Calculated properties

Calculations on C12A7 electride (Al₇Ca₆O₁₆) with r2SCAN yield a conventional cell volume of 1726 Å³, a number of formula units Z of 4 and a volume per atom of 14.88 Å³.